Calculated properties

formula & space group & system & experiment & theory & remark & result \\
\hline
Mg-Rh-Ag compound Mg$_{4}$RhAg & #123 & - & - & WC & - & lowest optical-branch frequency at the BZ center (negative for an imaginary mode) 66.36 cm^-1 \\
Pb3Se2Te & P-3m1 & - & - & DFT (PBEsol) & - & lowest optical-branch frequency at the BZ center (negative for an imaginary mode) 44.71 cm^-1; isotropic average of the lattice thermal conductivity tensor at 300 K 1.383 W/m-K; κ$_{ph}$(300 K) perpendicular to the c axis 1.333 W/m-K; κ$_{ph}$ ∥ c at 300 K 1.482 W/m-K; orientation-averaged phonon thermal conductivity at 300 K for isotopically pure material 1.387 W/m-K \\
Ca2PdAuP2 & P-6m2 & - & - & DFT (PBEsol) & - & K$_{0}$ 84 GPa \\
W2Al2S5O3 & P1 & - & - & DFT (PBEsol) & - & S–neighbour distance averaged over the 3 closest atoms 2.381 Å \\
Ag2CuAl4 & Imm2 & (010) surface, 7.7 Å film & - & hybrid DFT (HSE06) & doubtful: it includes the strain energy of another functional's geometry & surface energy γ 1.0 J/m² \\
lithium americium oxide (LiAm$_{2}$O$_{3}$) & #71 & - & - & DFT (r2SCAN) & - & imaginary dielectric function ε$_{2}$ (interband only) at 0.5 eV 16; imaginary dielectric function ε$_{2}$ (interband only) at 0.75 eV 11; imaginary dielectric function ε$_{2}$ (interband only) at 1 eV 8.1; imaginary dielectric function ε$_{2}$ (interband only) at 1.25 eV 8.4; imaginary dielectric function ε$_{2}$ (interband only) at 1.5 eV 5.2; imaginary dielectric function ε$_{2}$ (interband only) at 2 eV 3.8 \\
Mg-Zr-Rh-Al compound MgZrRhAl & #216 & - & - & DFT (r2SCAN) & - & average on-site harmonic force constant for magnesium 123 N/m; average on-site harmonic force constant for zirconium 210 N/m; average on-site harmonic force constant for rhodium 117 N/m; average on-site harmonic force constant for aluminum 115 N/m \\
Nb3Ge on Si(111) & - & - & - & DFT (r2SCAN) & - & interface energy 0.10 J/m² \\
Ca2 P1 Sb2 Sc2 & #139 & - & - & r²SCAN+rVV10 & - & imaginary dielectric function ε$_{2}$ (interband only) at 0.5 eV 11; imaginary dielectric function ε$_{2}$ (interband only) at 0.75 eV 6.1; imaginary dielectric function ε$_{2}$ (interband only) at 1 eV 4.5; imaginary dielectric function ε$_{2}$ (interband only) at 1.25 eV 5.3; imaginary dielectric function ε$_{2}$ (interband only) at 1.5 eV 5.9; imaginary dielectric function ε$_{2}$ (interband only) at 2 eV 9.4 \\
Ti-Nb-In compound Ti$_{2}$Nb$_{2}$In & #12 & - & - & DFT (r2SCAN) & - & Ti 3d orbital occupancy per atom 2.8; DOS-weighted average of E − E$_{F}$ over occupied Ti 3d states -1.26 eV; Nb 4d orbital occupancy per atom 4.3; DOS-weighted average of E − E$_{F}$ over occupied Nb 4d states -1.65 eV; In 5s orbital occupancy per atom 1.1; DOS-weighted average of E − E$_{F}$ over occupied In 5s states -6.28 eV \\
W-Au compound WAu & #67 & - & - & DFT (PBEsol) & - & volume per atom 16 Å³ per atom \\
Cl1 F3 Ni4 O6 Se2 & #7 & temperature: 300 & - & Boltzmann equation in PET-OMat, on a structure that the potential relaxed and DFT didn't & - & MLIP-BTE ⟨κ$_{lat}$⟩ at 300 K 2.20 W/m-K; largest principal value of the lattice thermal conductivity tensor at 300 K (machine learning interatomic potential, phonon BTE) 2.62 W/m-K; lowest principal lattice thermal conductivity (LTC) at 300 K from a phonon BTE calculation with a machine learning potential (MLP) 1.83 W/m-K; anisotropy factor κ$_{lat}$(max)/κ$_{lat}$(min) at T = 300 K from the BTE with MLIP force constants 1.43; average lattice thermal conductivity without isotope scattering at 300 K from the Boltzmann transport equation with a machine-learned interatomic potential 2.20 W/m-K; average fractional linewidth Γ/ω at T = 300 K from the phonon BTE with an ML potential 2.99 % \\
K2 O9 Si4 & #2 & - & - & Boltzmann equation in r²SCAN & - & proportion of κ$_{L}$ due to wave-like phonon tunnelling at 300 K (Boltzmann equation, r2SCAN) 35.00 %; κ$_{ph}$ anisotropy ratio (max/min, 300 K, r2SCAN-BTE) 3.03; κ$_{lat}$ along the lowest-conductivity axis (T = 300 K, r²SCAN) 0.71 W/m-K; r2SCAN BTE mode-averaged phonon linewidth normalized by frequency at 300 K 5.70 %; isotropic average of the lattice thermal conductivity tensor at 300 K (Boltzmann transport, r2SCAN meta-GGA) 1.42 W/m-K \\
Sr-Pt-In compound SrPtIn$_{2}$ & #63 & - & - & DFT (r2SCAN) & - & plasma frequency along the a axis 4.3 eV; plasma frequency along the b axis 3.4 eV; c-axis plasma frequency 5.0 eV \\
Gd-Cu-Ga compound Gd$_{2}$CuGa$_{3}$ & #156 & - & - & DFT (r2SCAN) & - & g(E$_{F}$) 0.16 per eV per atom \\
Hf2Fe3Pt & P63/mmc & - & - & DFT (r2SCAN) & - & Hf 5d partial density of states at the Fermi level per eV per Hf atom 0.26; Fe 3d partial density of states at the Fermi level per eV per Fe atom 0.35; Pt 5d partial density of states at the Fermi level per eV per Pt atom 0.15 \\
rubidium gold hydride (RbAuH$_{4}$) & #15 & - & - & hybrid DFT (HSE06) & - & calculated E$_{g}$ 4.6 eV \\
zirconium oxide (ZrO$_{2}$) & #29 & (010) surface plane, top layer O, then Zr, O and O, from the bulk band edges & ZrO2 (phase not stated): surface electron affinity = 2.5 eV & DFT (r2SCAN) & - & conduction band minimum below the vacuum level 3.2 eV \\
thallium bismuth fluoride (TlBi$_{3}$F$_{10}$) & #225 & - & - & DFT (r2SCAN) & - & calculated E$_{g}$ 5.0 eV \\
Sc-Mg-Ag compound Sc$_{3}$MgAg$_{4}$ & #123 & - & - & DFT (r2SCAN) & - & Sc 3d orbital occupancy per atom 1.9; DOS-weighted average of E − E$_{F}$ over occupied Sc 3d states -1.77 eV; Ag 4d orbital occupancy per atom 9.8; DOS-weighted average of E − E$_{F}$ over occupied Ag 4d states -5.33 eV \\
Hf2NbZn2 & C2/m & - & - & DFT (r2SCAN) & - & absorption cross section per unit volume of a small sphere in water from 400 to 700 nm 14 μm²/μm³; absorption cross section per unit volume of a small sphere in water from 700 to 1350 nm 5.0 μm²/μm³ \\
Mn-Fe-Al compound Mn$_{2}$Fe$_{3}$Al$_{4}$ & #164 & - & - & r²SCAN, quasi-harmonic to first order & - & average linear CTE at 300 K (r2SCAN) 12.2 ppm/°C; r²SCAN mean coefficient of linear thermal expansion (CLTE) between 300 and 1000 K 13.1 ppm/°C; r2SCAN-calculated mean Grüneisen constant at 300 K 1.49; (∂P/∂T)_V at 300 K (r2SCAN) 4.26 MPa/K \\
C1 N1 Y4 & #74 & - & - & DFT (r2SCAN) & - & K$_{0}$ 79 GPa \\
cerium cobalt silicide (CeCoSi) & #129 & - & - & DFT (r2SCAN) & - & K$_{0}$ 72 GPa \\